Calculated properties

Q: What does r2SCAN with HSE06 band edges give for silicon-site boron in α-Si3N4 (6c site (0.09, 0.83, 0.29), most favorable growth conditions for this defect)?
A: The charge-state 0 formation energy (EF at the VB maximum) is 3.00 eV and the charge-state -1 formation energy (EF at the VB maximum) is 4.27 eV.

Task: estimate the r2SCAN+rVV10 with HSE06 band edges result for interstitial H in WOBr4 (space group I4) (in the growth that favours it most).
Answer: charge-state 0 formation energy (EF at the VB maximum) 1.18 eV and charge-state -1 formation energy (EF at the VB maximum) 3.76 eV

Q: What does r2SCAN with HSE06 band edges give for Sn on As's site in RhSbAs (space group P21/c) (in the growth that favours it most)?
A: The charge-state 0 formation energy (EF at the VB maximum) is 0.87 eV and the charge-state -1 formation energy (EF at the VB maximum) is 0.88 eV.

Task: estimate the r2SCAN+rVV10 with HSE06 band edges result for sulfur-site fluorine in orthorhombic KCuS (space group Pnma, orthorhombic) (at the allowed chemical potentials that minimize its formation energy).
Answer: charge-state +1 formation energy (EF at the VB maximum) 1.39 eV, charge-state 0 formation energy (EF at the VB maximum) 2.95 eV and charge-state -1 formation energy (EF at the VB maximum) 4.76 eV

Q: What does r2SCAN+rVV10 with HSE06 band edges give for magnesium-site aluminum in tetragonal MgHgSn2P4 (space group I-4, tetragonal) (at the allowed chemical potentials that minimize its formation energy)?
A: The charge-state +1 formation energy (EF at the VB maximum) is -0.71 eV and the charge-state 0 formation energy (EF at the VB maximum) is 0.63 eV.

Q: What does r2SCAN with HSE06 band edges give for magnesium on the germanium site in CaIrO3-type MgGeO3 (at the allowed chemical potentials that minimize its formation energy) (remark: further charges may be stable)?
A: The charge-state -1 formation energy (EF at the VB maximum) is 4.20 eV and the charge-state -2 formation energy (EF at the VB maximum) is 6.04 eV.

Q: What does r2SCAN with HSE06 band edges give for indium-site neodymium in 3R-CuInO2 (at the allowed chemical potentials that minimize its formation energy)?
A: The charge-state 0 formation energy (EF at the VB maximum) is 0.79 eV.

Q: What does r2SCAN with HSE06 band edges give for zinc-site gadolinium in monoclinic ZnBe2Se3 (space group Cc, monoclinic) (at the allowed chemical potentials that minimize its formation energy)?
A: The charge-state +1 formation energy (EF at the VB maximum) is 0.48 eV, the charge-state 0 formation energy (EF at the VB maximum) is 3.29 eV, the charge-state -1 formation energy (EF at the VB maximum) is 6.36 eV, the charge-state -2 formation energy (EF at the VB maximum) is 10.20 eV and the charge-state -3 formation energy (EF at the VB maximum) is 13.96 eV.

Task: estimate the r2SCAN with HSE06 band edges result for oxygen-site chlorine in triclinic Tl2(IO3)3 (space group P-1, triclinic) (Wyckoff 2i, x = 0.41, y = 0.2, z = 0.41, at equilibrium with the decomposition phases).
Answer: charge-state +1 formation energy (EF at the VB maximum) 0.38 eV and charge-state -1 formation energy (EF at the VB maximum) 4.39 eV

Q: What does r2SCAN+rVV10 with HSE06 band edges give for silicon on the aluminum site in tetragonal AgAlSiSe4 (space group I-4, tetragonal) (at the allowed chemical potentials that minimize its formation energy) (remark: further charges may be stable)?
A: The charge-state +1 formation energy (EF at the VB maximum) is -0.64 eV, the charge-state 0 formation energy (EF at the VB maximum) is 1.49 eV, the charge-state -1 formation energy (EF at the VB maximum) is 3.52 eV, the charge-state -2 formation energy (EF at the VB maximum) is 6.76 eV and the charge-state -3 formation energy (EF at the VB maximum) is 9.94 eV.

Task: estimate the r2SCAN with HSE06 band edges result for beryllium on the zinc site in orthorhombic Zn3BeO4 (space group Pmn21, orthorhombic) (4b site (0.25, 0.33, 0.5), under growth conditions most favorable to the defect).
Answer: charge-state 0 formation energy (EF at the VB maximum) 0.46 eV

Task: estimate the r2SCAN+rVV10 with HSE06 band edges result for Li on Cd's site in MgCd3Te4 (space group I-42m) (site 2b at 0 0 0.5, in the growth that favours it most).
Answer: charge-state +1 formation energy (EF at the VB maximum) 1.20 eV, charge-state 0 formation energy (EF at the VB maximum) 1.12 eV and charge-state -1 formation energy (EF at the VB maximum) 1.22 eV

Q: What does r2SCAN with HSE06 band edges give for Te vacancy in BaSrAg2Te2F2 (space group P4mm) (site 1a at 0 0 0.81, in the growth that favours it most) (remark: further charges may be stable)?
A: The charge-state +2 formation energy (EF at the VB maximum) is 0.91 eV, the charge-state +1 formation energy (EF at the VB maximum) is 1.51 eV, the charge-state 0 formation energy (EF at the VB maximum) is 1.99 eV, the charge-state -1 formation energy (EF at the VB maximum) is 3.98 eV, the charge-state -2 formation energy (EF at the VB maximum) is 6.13 eV and the charge-state -3 formation energy (EF at the VB maximum) is 8.53 eV.

Q: What does r2SCAN with HSE06 band edges give for interstitial S in TbSF (space group P4/nmm) (in the growth that favours it most)?
A: The charge-state +2 formation energy (EF at the VB maximum) is 2.58 eV, the charge-state +1 formation energy (EF at the VB maximum) is 3.04 eV and the charge-state 0 formation energy (EF at the VB maximum) is 3.77 eV.

Task: estimate the r2SCAN with HSE06 band edges result for Li on Ca's site in CaCo2O4 (space group Pnma) (in the growth that favours it most).
Answer: charge-state -1 formation energy (EF at the VB maximum) 2.51 eV

Task: estimate the r2SCAN+rVV10 with HSE06 band edges result for selenium-site sulfur in monoclinic BaSe2 (space group C2/c, monoclinic) (at the allowed chemical potentials that minimize its formation energy) (remark: further charges may be stable).
Answer: charge-state +1 formation energy (EF at the VB maximum) 0.10 eV and charge-state 0 formation energy (EF at the VB maximum) 0.13 eV